Simulation summary

formula; symmetry; case; functional; remark; result
Ba4HfS6; R-3c; -; r2SCAN+rVV10; without LO-TO splitting; highest Γ-point phonon frequency 328 cm-1
RbVS2; C2/c; -; HSE06; -; calculated VBM–CBM gap 2.00 eV
RuPtAg; #129; -; r2SCAN; -; "CIELAB lightness 90; CIELAB red-green coordinate a* -3; CIELAB b* 6; CIELAB chroma C* 6"
Zn6S5Te; P3m1; -; PET-OMat-S (machine-learned potential); -; "lowest zone-center optical phonon frequency (negative if imaginary) 32.71 cm-1; κl,avg (300 K) 7.839 W/(m·K); basal-plane (⊥ c) lattice thermal conductivity at T = 300 K 8.917 W/(m·K); κph ∥ c at 300 K 5.682 W/(m·K); mean κ_lat of the monoisotopic crystal at T = 300 K 8.111 W/(m·K)"
HfGa2; #63; -; PET-OMAD-S (machine-learned potential); -; lowest zone-center optical phonon frequency (negative if imaginary) 72.78 cm-1
rubidium tetraperoxoniobate; #121; CB electrons; r2SCAN + SOC; -; "thermoelectric power at 900 K and a carrier density of 1e+18 cm⁻³ -736 uV/K; thermoelectric power at 900 K and a carrier density of 1e+19 cm⁻³ -538 uV/K; thermoelectric power at 900 K and a carrier density of 1e+20 cm⁻³ -339 uV/K; thermoelectric power at 900 K and a carrier density of 1e+21 cm⁻³ -140 uV/K"
Ca2Pd3Si2; C2/m; -; r2SCAN; -; "elastic stiffness C11 115 GPa; elastic stiffness C12 52.0 GPa; elastic stiffness C13 30.2 GPa; elastic stiffness C22 127 GPa; elastic stiffness C23 56.6 GPa; elastic stiffness C33 155 GPa"
a-SiO2-MgO (47 mol% MgO, balance SiO2); -; -; r2SCAN+rVV10; "a learned potential made the glass; this method failed its lab check; its conductivities tend to be low"; "kAF (T = 300 K) 1.07 W/(m·K); thermal diffusivity (300 K) 0.494 mm²/s"
Ba4Au2WO6; #164; -; r2SCAN; -; "D_calc 6.51 g/cm^3; E_hull (compound itself excluded from the hull) 126 meV atom⁻¹; cohesive energy (E_coh) 5.40 eV/atom"
BaMg2AuZn; #107; -; r2SCAN+rVV10; -; average DOS within approximately ±0.2 eV of the Fermi level 0.658 states/eV per atom
OsCuO3; #148; -; HISS; doubtful: a missing or small moment may come from starting with too little spin, or none; calculated VBM–CBM gap 0.00 eV
rubidium 2-thiobarbiturate; #12; at a temperature of 300 K; r2SCAN; -; median vg of heat-carrying phonons along the direction of lowest κ 1.2 km s⁻¹
GaAl4PAs4; #160; -; HSE06; -; calculated direct band gap 2.306 eV
Sc2Os3Al; P63/mmc; -; r2SCAN; -; mean formation energy of a set of vacancies 2.10 eV
BaPt2Cd; #166; -; rMS-RPBEl; -; heat of formation -0.51 eV/atom
SnGeSSe3; #156; biaxially strained by +0.8% in the (0001) plane; r2SCAN+D3(BJ); -; calculated direct band gap 0.700 eV
(11-20) Ti2AlC surface; #160; film 7.6 angstroms in thickness; PBEsol; -; γ_surf 2.64 J m-2
(11-20) PbSnPo2 surface; #166; film 9.2 angstroms in thickness; HSE06; -; valence band maximum below the vacuum level 4.63 eV
ZnCd3Te4; #156; -; PET-OMAD-S+D3(BJ) (machine-learned potential); -; "C44 12.57 GPa; νH 0.359; polycrystalline longitudinal elastic wave velocity vl 3.295 km s⁻¹; polycrystalline transverse sound velocity 1.544 km s⁻¹; Debye temperature ΘD from the average sound velocity 164.0 K"
Tl4FeCl6; Cc; -; r2SCAN+U+rVV10; -; average spin moment per Fe atom including induced moments 4 Bohr magnetons
Rb3UCl7; #8; -; r2SCAN+U; -; "Bader partial charge averaged over Rb sites 0.88 e; Bader partial charge averaged over U sites 2.47 e; Bader partial charge averaged over Cl sites -0.73 e"
Sc11Ni4Cu9; Cmmm; -; r2SCAN; -; "3d-projected electron count per Sc site in the occupied bands 2.0; barycentre of the filled part of the Sc 3d band referenced to the Fermi energy -1.98 eV; 3d-projected electron count per Ni site in the occupied bands 8.9; barycentre of the filled part of the Ni 3d band referenced to the Fermi energy -2.19 eV; 3d-projected electron count per Cu site in the occupied bands 9.7; barycentre of the filled part of the Cu 3d band referenced to the Fermi energy -3.24 eV"
indium gallium zinc oxide; #63; electron trapped by its own lattice distortion; r2SCAN; no self-trapped carrier was found; self-trapping energy 0.00 eV
HfZr3Zn4; #123; -; r2SCAN; -; "elastic stiffness C11 156 GPa; elastic stiffness C12 98.3 GPa; elastic stiffness C13 98.6 GPa; elastic stiffness C33 156 GPa; elastic stiffness C44 81.1 GPa; elastic stiffness C66 80.9 GPa"